| Crystal | Symmetry | Theory | Remark | Magnetic moment [μB per formula unit] |
|---|---|---|---|---|
| Rb2Cu2SnTe4 | Fmm2 | r²SCAN | - | 0.00 |
| CdNiTi2O7 | Cmcm | r²SCAN | - | 0.00 |
| Ce2SbO2 | P-3m1 | r²SCAN | the magnetic order is undecided | 1.47 |
| Ta7B2C6 | Immm | r²SCAN | - | 0.00 |
| TiMo6Ru | P4/mmm | r²SCAN | the magnetic order is undecided | 1.08 |
| NbSe | P6_3/mmc | r2SCAN+rVV10 | - | 0.00 |
| La2MnAlO6 | P4/mmm | GGA-PBE | other calculations of this phase find no net moment | 3.45 |
| CrTaS4 | Cmmm | GGA-PBE | another spin order may be lower | 2.68 |
| Ag8In8Te15Br | C2 | HSEsol | - | 0.00 |
| Sr3CdIrO6 | R-3c | GGA-PBE | - | 0.97 |
| LiMg2CdAlS5 | Cc | r2SCAN+rVV10 | - | 0.00 |
| BaSr2CoSi2O8 | P-3m1 | PBEsol+U | another spin order may be lower | 3.00 |
| InAcI | R-3m | r2SCAN+rVV10 | - | 0.00 |
| NaTlS3 | Cmc2_1 | r2SCAN+rVV10 | - | 0.00 |
| Ga4GeS4 | I-4 | r2SCAN+rVV10 | - | 0.00 |
| Sc2TcGe2 | P4/mbm | r²SCAN | - | 0.00 |
| Rh5In4Al | P2/m | r²SCAN | - | 0.00 |
| Co2SnAs | P21/c | r2SCAN+rVV10 | the magnetic order is undecided | 0.00 |
| Li2NiCoO4 | C2/m | r2SCAN+U | - | 0.00 |
| SrAgSF | Cmme | r²SCAN | - | 0.00 |
| K2BaSrAs2 | R3m | r2SCAN+rVV10 | - | 0.00 |
| Li2PbF6 | P321 | HSEsol | - | 0.00 |
| Y2NiIr3Ge4 | P-4m2 | r²SCAN | - | 0.51 |
| ZrTiFeAl3 | R3m | r²SCAN | doubtful; another spin order may be lower | 1.42 |
| monoclinic Nd2O3 | - | r²SCAN | 4f moments left out | 0.00 |
| U2PtSi3 | Pmm2 | r²SCAN | - | 0.00 |
| Ni5PdAgBi | Amm2 | HSE | doubtful: the cell isn't fully relaxed; another spin order may be lower | 4.09 |
| AgCuFeO4 | C2/m | r2SCAN+U | - | 0.00 |
| Th2SeS3 | Pmc2_1 | r²SCAN | - | 0.00 |
| double perovskite La2FeCrO6 | P2_1/c | r2SCAN+U | - | 0.00 |
| Ba3Mn2ScO9 | P6_3/mmc | r2SCAN+U | - | 7.00 |
| ThGeSe | I4/mmm | rev-vdW-DF2 | - | 0.00 |